Calculated properties

Within r2SCAN+U, LiCuMnO4 in #74 is found to have a saturation magnetic polarisation Js of 0.17 T. KScHBP2O9 in #2 was studied in r2SCAN, where its B/G equals 1.74, its vl equals 6.06 km/s, its transverse sound velocity equals 3.45 km/s, its average elastic wave velocity vm equals 3.84 km/s, its Debye temp. equals 499 K and its lower limit of lattice thermal conductivity equals 1.4 W m⁻¹ K⁻¹. Within r2SCAN+rVV10, Rb4At3Br in #65 is found to have a Rb 4p electron count per atom (filled states) of 6.0, an occupied Rb 4p band center relative to the valence band maximum of -9.87 eV, an At 6p electron count per atom (filled states) of 5.7, an occupied At 6p band center relative to the valence band maximum of -0.59 eV, a Br 4p electron count per atom (filled states) of 5.8 and an occupied Br 4p band center relative to the valence band maximum of -1.35 eV. A vanadium vacancy defect (Va_V) in ScVO4 in #63 was studied in r2SCAN with HSE06 band edges (remark: further charges may be stable), where its ε(2+/+) − Ev equals 1.73 eV, its Ec − ε(2+/+) equals 2.90 eV, its ε(+/0) − Ev equals 1.79 eV and its Ec − ε(+/0) equals 2.84 eV. Within r2SCAN+rVV10 with HSE06 band edges, a SnSb2Te4/PbI2 heterobilayer (remark: this method failed a lab check: barrier for holes) is found to have a valence band step from SnSb2Te4 to PbI2 of -1.806 eV. InCrSe3 in #62 was studied in r2SCAN+rVV10, where its average on-site force constant of In equals 155 N/m, its average on-site force constant of Cr equals 155 N/m and its average on-site force constant of Se equals 124 N/m. A disordered solid solution of Hg0.943Sr0.057Se in #216 was studied in r2SCAN+rVV10 (remark: The cell didn't keep the structure that is given, since its atoms moved up to 1.9 Å from their sites, so its values are those of a distorted form), where its E_form equals -0.33 eV per atom. LaFeRuP2 in #119 was studied in r2SCAN, where its zz component of the Ru electric-field-gradient tensor in its principal axis system equals 4.61 ×10²¹ V/m², its η of the EFG at Ru equals 0.04, its absolute value of the nuclear quadrupole coupling constant of ruthenium equals 51.3 MHz, its highest NQR transition frequency for Ru equals 15.4 MHz, its zz component of the P electric-field-gradient tensor in its principal axis system equals 1.02 ×10²¹ V/m² and its η of the EFG at P equals 0.04. Within r2SCAN+rVV10, Sn4Bi3 in R-3m is found to have a N(EF) of 0.42 per eV per atom. ordered Cs0.5Li0.5Te in #122 was studied in r2SCAN+rVV10, where its lightness in the CIE L*a*b* color space equals 42, its CIE 1976 a* coordinate equals -7, its yellowness (b*) equals -5 and its CIELAB chroma equals 8. ScZrRuCo in P4mm (+2.4% biaxial strain in the (100) plane, other dimensions held) was studied in r2SCAN, where its lowest Γ-point phonon frequency excluding acoustic modes (imaginary reported as negative) equals 112.8 cm⁻¹. a film of cubic BaO(100) on tetragonal CuAlS2(110) was studied in r2SCAN+rVV10, where its ideal work of separation equals 0.990 J/m2, its minimum distance across the interface d_min equals 1.73 Å and its dipole potential step across the interface equals -3.02 eV. Within r2SCAN+U+rVV10, AgCuNpCl6 in #163 is found to have a zz component of the Cl electric-field-gradient tensor in its principal axis system of -6.77 ×10²¹ V/m², a η of the EFG at Cl of 0.75, an absolute value of the nuclear quadrupole coupling constant of chlorine of 13.4 MHz and a highest NQR transition frequency for Cl of 7.28 MHz. P-type transport in La3Au3Bi4 in #220 was studied in r2SCAN + spin-orbit coupling (remark: The undoped crystal's own electrons and holes change the coefficient by 10 μV/K or more up to 10¹⁸ per cm³ at 300 K, up to 10²⁰ at 600 K and up to 10²⁰ at 900 K, and the second set's often at heavier doping and lower temperature too. Those values, of which some even have their sign reversed, hang on the gap, and on giving electrons and holes the same relaxation time. r2SCAN usually makes a gap too narrow. HSE06 gives these bands a gap of 0.49 eV), where its maximum PF/τ at room temperature equals 14 ×10¹⁰ W/(m K² s), its maximum PF/τ at 600 K equals 24 ×10¹⁰ W/(m K² s) and its maximum PF/τ at 900 K equals 28 ×10¹⁰ W/(m K² s). ordered Zr0.5Ti0.5Al3 in #107 ((1,1) superlattice) was studied in EAM (force field), where its modulus of rigidity (Hill average) equals 13.22 GPa, its Young's modulus E in the Hill approximation equals 37.31 GPa, its frequency of the highest optical mode at Γ in the computed cell equals 278.1 cm⁻¹, its isotropic Poisson ratio (VRH) equals 0.411, its polycrystalline longitudinal sound velocity equals 4.960 km/s and its transverse sound velocity vt of the polycrystalline aggregate equals 1.928 km/s. V2AlC MAX phase in P63/mmc was studied in revPBE+D3, where its C33 equals 369 GPa, its C44 equals 178 GPa and its C66 equals 142 GPa. Within r2SCAN+rVV10, (C4H4N2)(C6H2O4Cl2) in P-1 is found to have a formation energy relative to the convex hull of 336 meV/atom, an energy of cohesion of 5.06 eV per atom and a ρ_calc of 1.77 g/cm^3. La6Mg23P in Fm-3m was studied in r2SCAN, where its Re εr at 633 nm wavelength equals -15 and its imaginary part of the dielectric constant at a wavelength of 633 nm equals 20. Within r2SCAN, Ca6Pd2AuN in P21/c is found to have a N(EF) of 0.44 per eV per atom. Na3Cd4F12 in #204 was studied in r2SCAN, where its zz component of the F electric-field-gradient tensor in its principal axis system equals 10.8 ×10²¹ V/m² and its η of the EFG at F equals 0.20. KNbOBr2Cl2 in #5 was studied in r2SCAN + spin-orbit coupling, where its valence-band spin splitting equals 91 meV, its VB spin-splitting coefficient α equals 0.64 eV Å and its conduction-electron spin splitting equals 0.00 meV. Within r2SCAN with HSE06 band edges, a Mg vacancy defect (VMg) in Ba2Mg(BO3)2 in #166 (optimal growth conditions for forming the defect) is found to have a formation energy for EF in the middle of the band gap of -0.60 eV. GdCu2Ge2 in #139 was studied in r2SCAN, where its atomic volume equals 16.9 Å^3/atom. Within r2SCAN, LaOsGeSi in #11 is found to have an imaginary part of the interband dielectric function at 0.5 eV of 26, an imaginary part of the interband dielectric function at 0.75 eV of 22, an imaginary part of the interband dielectric function at 1 eV of 17, an imaginary part of the interband dielectric function at 1.25 eV of 18, an imaginary part of the interband dielectric function at 1.5 eV of 17 and an imaginary part of the interband dielectric function at 2 eV of 14.